Computed values

## CdOI2 in R3m
r2SCAN+rVV10 results
density ρ: 5.96 g/cm3
decomposition energy ΔE_d (compound minus competing phases): 217 meV/atom
cohesive energy per atom: 2.24 eV/atom
density of states at the Fermi level: 0.22 per eV per atom